Simulation summary

formula, symmetry, case, functional, result
ZrNiAs, Cmcm, -, r²SCAN+D3(BJ), distance from arsenic to the furthest atom in its first coordination sphere 2.220 Å
In4GaAsSb4, Imm2, +0.8% biaxial strain in the (001) plane, DFT-r2SCAN, distance from arsenic to the furthest atom in its first coordination sphere 2.699 Å; strain component in the direction normal to (001) -0.846 %